According to r2SCAN, TiCo2Cu [Fm-3m] has a mean atoms-in-molecules (AIM) basin volume for Ti of 9.4 Å3, a mean atoms-in-molecules (AIM) basin volume for Co of 13.4 Å3 and a mean atoms-in-molecules (AIM) basin volume for Cu of 12.4 Å3.
At the r2SCAN level, ScZrCu2 [#123] shows a mean atoms-in-molecules (AIM) basin volume for Sc of 11.5 Å3, a mean atoms-in-molecules (AIM) basin volume for Zr of 16.0 Å3 and a mean atoms-in-molecules (AIM) basin volume for Cu of 20.5 Å3.
According to r2SCAN, Na4SeS [#123] has a mean atoms-in-molecules (AIM) basin volume for Na of 10.5 Å3, a mean atoms-in-molecules (AIM) basin volume for Se of 54.7 Å3 and a mean atoms-in-molecules (AIM) basin volume for S of 49.8 Å3.
At the r2SCAN level, CrMnP [P-62m] shows a mean atoms-in-molecules (AIM) basin volume for Cr of 11.3 Å3, a mean atoms-in-molecules (AIM) basin volume for Mn of 11.3 Å3 and a mean atoms-in-molecules (AIM) basin volume for P of 18.3 Å3.
At the r2SCAN+rVV10 level, Pr(NO3)(OH)2 [P21] shows a mean atoms-in-molecules (AIM) basin volume for Pr of 16.6 Å3, a mean atoms-in-molecules (AIM) basin volume for N of 5.2 Å3, a mean atoms-in-molecules (AIM) basin volume for H of 2.0 Å3 and a mean atoms-in-molecules (AIM) basin volume for O of 13.6 Å3.
At the r2SCAN level, LaMg2Ga [Cmcm] shows a mean atoms-in-molecules (AIM) basin volume for La of 27.9 Å3, a mean atoms-in-molecules (AIM) basin volume for Mg of 12.4 Å3 and a mean atoms-in-molecules (AIM) basin volume for Ga of 43.5 Å3.
According to r2SCAN, ScMnPd2 [#225] has a mean atoms-in-molecules (AIM) basin volume for Sc of 10.2 Å3, a mean atoms-in-molecules (AIM) basin volume for Mn of 12.8 Å3 and a mean atoms-in-molecules (AIM) basin volume for Pd of 21.3 Å3.
According to r2SCAN+rVV10, C12H15O2S4Sb [P-1] has a mean atoms-in-molecules (AIM) basin volume for Sb of 26.4 Å3, a mean atoms-in-molecules (AIM) basin volume for H of 6.8 Å3, a mean atoms-in-molecules (AIM) basin volume for C of 10.4 Å3, a mean atoms-in-molecules (AIM) basin volume for O of 13.5 Å3 and a mean atoms-in-molecules (AIM) basin volume for S of 28.0 Å3.